Computed values

Crystal; Symmetry; Case; Method; Result
InTi3; I4/mmm, tetragonal; -; r2SCAN+D3(BJ)-ATM; "electronic DOS in a window of about ±0.2 eV centered on the Fermi energy 0.791 states/eV per atom; average electron speed at the Fermi level 2.736 10⁵ m/s"
PbSn2Si; P-6m2, hexagonal; -; HSE12s; electronic DOS in a window of about ±0.2 eV centered on the Fermi energy 0.148 states/eV per atom
ordered CdS0.4Se0.4Te0.2; C2/m, monoclinic; -; hybrid DFT (HSE06); electronic DOS in a window of about ±0.2 eV centered on the Fermi energy 0.055 states/eV per atom
Ni3Pt4Ir; I4/mmm, tetragonal; -; DFT (LDA); "electronic DOS in a window of about ±0.2 eV centered on the Fermi energy 1.738 states/eV per atom; spin polarization near E_F -25.52 %; largest on-site spin moment 0.364 μB"
Mn2V6Hf; C2/m, monoclinic; -; rVV10; electronic DOS in a window of about ±0.2 eV centered on the Fermi energy 1.058 states/eV per atom
Hf2Ni3CuAl2; P3m1; at 6 GPa; DFT-PBEsol; electronic DOS in a window of about ±0.2 eV centered on the Fermi energy 0.462 states/eV per atom
MnCo7; P-6m2; -; DFT (r2SCAN); "electronic DOS in a window of about ±0.2 eV centered on the Fermi energy 0.856 states/eV per atom; spin polarization near E_F -67.85 %; largest on-site spin moment 3.409 μB"
AlGa4N2As3; R3m, rhombohedral; in the unit cell of Ga4AlN2P3; DFT-PBEsol; electronic DOS in a window of about ±0.2 eV centered on the Fermi energy 0.107 states/eV per atom